DFT results

hexagonal BaLaO2 in P-6m2, #187
functional: r2SCAN meta-GGA
cell volume V (4 atoms): 75.52 Å³

tetragonal TaPtAl in I4mm, #107
functional: r2SCAN meta-GGA
unit cell volume: 93.00 Å³
number of atoms in the cell: 6

rhombohedral Ba3La4S9 in R3, #146
functional: r2SCAN meta-GGA
cell volume V (hexagonal axes, Z = 3): 1552 Å³

tetragonal Ga2BiSb in P4mm, #99
functional: DFT-LDA
unit cell volume: 100.0 Å³
number of formula units Z: 1